{"compound": "LiSc2Br6", "space_group": "C2/c", "method": "HSE", "computed smallest direct gap [eV]": 1.46}
{"compound": "Al(OH)2Br·2H2O", "space_group": "C2/c", "method": "r2SCAN+rVV10 and r2SCAN", "electron Fröhlich coupling constant": 2.35, "binding energy of the electron polaron [meV]": 136, "electron effective mass including polaronic renormalisation [m_0]": 0.70, "mean LO phonon frequency ω_LO [meV]": 56}
{"compound": "PtSBr2", "space_group": "P2_1/m", "method": "rVV10", "average electron effective mass [m_0]": 0.61}
{"compound": "Na2MgSiS4", "space_group": "I-42m", "system": "on the lattice of Na2MgGeS4", "method": "HSE", "computed band gap [eV]": 4.08}
{"compound": "Ti3Ru", "space_group": "P4/mmm", "system": "(110) surface, 6.4 Å film", "method": "HSE", "computed band gap [eV]": 0.00}
{"compound": "ordered Mg0.25Zn0.75O", "space_group": "Cmmm", "method": "rigid-ion Morse (force field)", "V/N [Å3/atom]": 9.2}
{"compound": "Zr5AlPb3", "space_group": "P6_3/mcm", "method": "r²SCAN", "ρλ product along the least favorable axis [×10⁻¹⁶ Ω m²]": 39.1}
{"compound": "HfRhAl5", "space_group": "P4/mmm", "method": "r²SCAN", "nearest-neighbour bond length d(Rh–Al) [Å]": 2.49, "first-neighbor distance r(Al–Al) [Å]": 2.73, "nearest-neighbour bond length d(Hf–Al) [Å]": 2.88}
{"compound": "La2OSeF2", "space_group": "P6_3/m", "system": "at 600 K", "method": "r²SCAN", "ω at 50% κ_ph accumulation [1/cm]": 53, "ω at 90% κ_ph accumulation [1/cm]": 129}
{"compound": "K3Ce2TmS6", "space_group": "C2/m", "method": "HSE", "remark": "4f levels left out", "computed band gap [eV]": 3.01}
{"compound": "Hf3CuAl3Ge2", "space_group": "P-62m", "method": "r²SCAN", "magnitude of the Cu quadrupole coupling constant [MHz]": 10.8, "frequency of the uppermost Cu NQR line [MHz]": 5.38, "EFG V_zz (Al) [×10²¹ V/m²]": -1.23, "electric field gradient asymmetry η at the aluminum nucleus": 0.92, "magnitude of the Al quadrupole coupling constant [MHz]": 4.35, "frequency of the uppermost Al NQR line [MHz]": 1.17}
{"compound": "Cu9Zn2Si2", "space_group": "I-43m", "method": "r²SCAN", "average interband ε_2 from 800 to 2500 nm": 68.1, "mean absorption cross section per unit volume of a small sphere in water at wavelengths from 700 to 1350 nm [μm² per μm³]": 3.3, "mean absorption cross section per unit volume of a small sphere in water at wavelengths from 400 to 700 nm [μm² per μm³]": 15.7}
{"compound": "Fe3Ni3Al2", "space_group": "Pmmm", "method": "r²SCAN", "reflectance at 450 nm [%]": 51, "reflectance at 550 nm [%]": 52, "reflectance at 633 nm [%]": 52, "reflectance at 650 nm [%]": 53}
{"compound": "LaNi2Sn2", "space_group": "P2_1/m", "method": "r²SCAN", "real part of the dielectric function at 633 nm": -0.24, "imaginary part of the dielectric constant at a wavelength of 633 nm": 12}
{"compound": "manganese(II) metaphosphate (MnP2O6)", "space_group": "C2/c", "system": "at 300 K", "method": "r2SCAN+U", "κ_L,a [W/(m·K)]": 0.90}
{"compound": "ordered Ti1.5Zr1.5Au", "space_group": "R32", "method": "r2SCAN+rVV10", "V/N [Å3/atom]": 18.5}
{"compound": "Te6S3O20", "space_group": "Pmn21", "method": "HSE", "computed smallest direct gap [eV]": 3.65}
{"compound": "MgZr2Au", "space_group": "P4mm", "system": "on the lattice of MgZr2Rh", "method": "r²SCAN", "basal-plane ρλ [10⁻¹⁶ Ω m²]": 18.64, "c-axis resistivity scaling figure of merit (ρ_0λ) [10⁻¹⁶ Ω m²]": 22.16}
{"compound": "Bi2Te3-type indium sesquitelluride", "space_group": "R-3m", "method": "LDA", "N(E) within ~0.4 eV of E_F [states/eV per atom]": 0.393}
{"compound": "Dy2Mn3Cu9P7", "space_group": "P-6", "method": "r²SCAN", "elastic tensor component C11 [GPa]": 203, "elastic tensor component C12 [GPa]": 80.4, "elastic tensor component C13 [GPa]": 73.1, "elastic tensor component C33 [GPa]": 217, "elastic tensor component C44 [GPa]": 51.1}
{"compound": "FeN2Se2", "space_group": "C2/m", "method": "r2SCAN+rVV10", "current spin polarization [%]": -6}
{"compound": "Hg3SnS2Te2", "space_group": "P3m1", "system": "at 6 GPa", "method": "GGA-PBEsol", "lowest zone-center optical phonon frequency (negative if imaginary) [1/cm]": -31.10}
{"compound": "MgCN2", "space_group": "R-3m", "system": "(11-20) surface, ending in MgCN2 over MgCN2, from the bulk band edges", "method": "r²SCAN", "surface IP [eV]": 5.54}
{"compound": "Nb6RuSn", "space_group": "Pm-3", "method": "PET-MAD-S 1.6 (machine-learned potential)", "speed of sound (longitudinal, polycrystalline) [km s⁻¹]": 4.908, "polycrystalline transverse sound velocity [km s⁻¹]": 2.394, "Debye characteristic temperature from elastic data [K]": 306.4}